Calculated properties

MACE-MPA-0 (machine-learned potential) predicts that PtPdNi₂ (space group C2/m, monoclinic) has a conventional cell volume of 108.0 Å³ and a number of atoms in the cell of 8.
r²SCAN+U predicts that natrochalcite-type RbCu₂H₃Se₂O₁₀ has a conventional cell volume of 429.5 Å³ and a number of formula units Z of 2.